Computed values

orthorhombic MoNiRh (Imm2); DFT-r2SCAN; width of the hyperbolic region 0.00 eV; avg. Im ε_inter for λ from 800 to 2500 nm 49
tetragonal Mg4Ag3In (P4/mmm); DFT-r2SCAN; Vzz at the Mg nucleus -0.14 ×10²¹ V/m²; ηQ(Mg) 0.17; magnitude of CQ(Mg) 0.692 MHz; highest Mg NQR frequency 0.206 MHz; Vzz at the In nucleus -0.27 ×10²¹ V/m²; ηQ(In) 0.00
monoclinic Rb2LaYS4 (P2/m); r²SCAN + spin-orbit coupling; spin splitting ΔEVB 0.00 meV; k-linear spin-splitting coefficient of the valence band 0.00 eV Å; conduction-band spin splitting 0.00 meV; conduction-band spin-splitting coefficient α 0.00 eV Å
tetragonal LiCuSc2Se4 (I-42m); DFT-HSE06; calculated E_gap 2.65 eV
monoclinic C26H10F4S4 (P2_1/c); HSE06+D3(BJ) (remark: without LO-TO splitting); top zone-centre optical mode 3265 cm⁻¹
Co5Al4Si (P4/mmm); DFT-r2SCAN; Co 3d PDOS at EF (states/eV/Co atom) 0.43; Al 3p PDOS at EF (states/eV/Al atom) 0.13; Si 3p PDOS at EF (states/eV/Si atom) 0.13
orthorhombic KLi3Ba2Y2ZrO9 (C222_1); DFT-r2SCAN; calculated E_gap 4.20 eV
trigonal CaCu2Te2 (P-3m1); DFT-PBEsol; lowest optical-branch frequency at the BZ center (negative for an imaginary mode) 30.79 cm⁻¹
melt-quenched amorphous Si0.5Sr0.4Ca0.1O0.83N0.45; r²SCAN+rVV10 (remark: a learned potential made the glass); gravimetric density 3.676 g/cm^3; tensile modulus 84.282 GPa; mean number of nearest neighbours around a cation 5.328; average distance between bonded atoms 2.251 angstrom; energy of formation -2.518 eV/atom
cubic HCl (Pm-3m), under 1.5 GPa; DFT-HSE06; calculated E_gap 0.00 eV
orthorhombic Mn3Ni2RhP3 (Amm2); DFT-r2SCAN; worst-axis ρ0λ 46.6 ×10⁻¹⁶ Ω m²
Cu2WO5 (C2/m), at 300 K; DFT-r2SCAN; median free path ℓ of the phonons that carry heat 9.0 nm; thermal-conductivity-weighted median phonon group velocity 2.2 km/s; median lifetime of heat-carrying phonons 3.5 ps